Compound; Symmetry; Theory; Result
SrLa₂HfO₆; R3̄; HSE; "unit cell volume (hexagonal axes, 30 atoms) 474.7 Å³; volume per atom 15.82 Å³"
Rb₄U₃PuO₁₂; I4/mmm; r²SCAN+U; "unit cell volume 652.8 Å³; number of atoms in the cell 40"
FeSnSe₃; P1̄; r²SCAN+rVV10; unit cell volume (Z = 4) 463.2 Å³
Hf₂CoGe₂; P4/mbm; GGA-PBEsol; "unit cell volume 160.1 Å³; number of formula units Z 2"
La5LuIn2N2; I4/mmm; HSE; unit cell volume (20 atoms) 520.0 Å³
LiHSe; Pmc2₁; GGA-PBEsol; "unit cell volume 212.1 Å³; number of atoms in the cell 12"
InSb₃Se₄Te₂; R3m; DFT-LDA; "unit cell volume (hexagonal axes, 30 atoms) 806.2 Å³; volume per atom 26.87 Å³"
ScPd₃Cu₂; Cmmm; r²SCAN; "unit cell volume 348.5 Å³; number of atoms in the cell 24"
TaFe; R3̄m; r²SCAN; "unit cell volume (hexagonal axes) 1135 Å³; number of atoms in the cell 78"
Li₅Nd₄LuSe₂S₈; P1̄; r²SCAN; "unit cell volume 445.2 Å³; number of formula units Z 1; volume per atom 22.26 Å³"
(HClO)(BrClO); P2₁; r²SCAN+D4; unit cell volume (Z = 2) 263.9 Å³
Sc2AlN3; I4/mmm; optB86b-vdW; "unit cell volume 126.1 Å³; number of formula units Z 2"